Calculated properties

crystal  space group  functional  bulk elastic modulus [GPa]
Mn₆Bi₂P  P-62m, #189  MACE-MPA-0 (machine-learned potential)  77
MgGa₇  Fm-3m, #225  r2SCAN  57
ScZrIn6  P4/mmm  r2SCAN  73
Pd₈Zn₃  C2/m, #12  SevenNet-0 (machine-learned potential)  156